Simulation summary

Crystal, Symmetry, Method, Nearest neighbours (La–Al) [Å], Nearest neighbours (La–Ag) [Å]
tetragonal intermetallic La4AgAl, P4/mmm, DFT-r2SCAN, 3.28, 3.30